DFT results

Sc5Pt3 [P4/ncc] was studied in DFT-r2SCAN, where its electronic density of states at the Fermi level N(EF) equals 0.81 per eV per atom.
Within DFT-r2SCAN, the O2ScY(01-12) surface [#166] is found to have a γ_surf of 0.91 J/m^2.
Ag3O4Sb [#91] was studied in HSE06 + spin-orbit coupling, where its σa/τ (undoped, 600 K) equals 0.00029 ×10¹⁸ per Ω m s, its σa/τ (undoped, 900 K) equals 0.016 ×10¹⁸ per Ω m s, its σcc/τ at zero doping and T = 600 K equals 0.00032 ×10¹⁸ per Ω m s and its σcc/τ at zero doping and T = 900 K equals 0.017 ×10¹⁸ per Ω m s.
the orthorhombic perovskite NdO3Ti(100) surface (top layer 2 O, then Nd, from the bulk band edges) was studied in r2SCAN+U (remark: 4f levels left out), where its conduction band minimum below the vacuum level equals 2.32 eV.
Within DFT-r2SCAN, Cu2F6Ga [#58] is found to have an elastic modulus c11 of 47.0 GPa, an elastic modulus c12 of 25.2 GPa, an elastic modulus c13 of 53.2 GPa, an elastic modulus c22 of 82.9 GPa, an elastic modulus c23 of 46.6 GPa and an elastic modulus c33 of 137 GPa.
Ac6CrGe2S14 [#1] was studied in r2SCAN+rVV10, where its Cr spin moment magnitude (with SOC) equals 3.43 Bohr magnetons.
Within DFT-r2SCAN, AgSe3SrY [#63] (+1.5% biaxial strain in the (100) plane) is found to have an atomic volume of 26.4 Å³ per atom.
The (121) surface of LiCuVO4 [Imma] (ending in O over half a plane of Li and 3 O, from the bulk band edges) was studied in DFT-r2SCAN, where its conduction band minimum below the vacuum level equals 5.51 eV.
LaSc2Y [#38] was studied in DFT-r2SCAN, where its maximum ρλ over the transport axes equals 46.1 ×10⁻¹⁶ Ω m².
Within DFT-r2SCAN, the Al2Li3(01-12) surface [#166] (top layer Li, then Al) is found to have an E_vac − EF of 3.31 eV.
C13H13CuN3O3 [P21] was studied in DFT-HSE06, where its maximum absolute site-projected moment within Cu spheres equals 0.72 Bohr magnetons.
Within DFT-r2SCAN, Br5Cl2Cs3Sr2 [#139] is found to have a bandgap (r2SCAN, SOC not included) of 5.06 eV.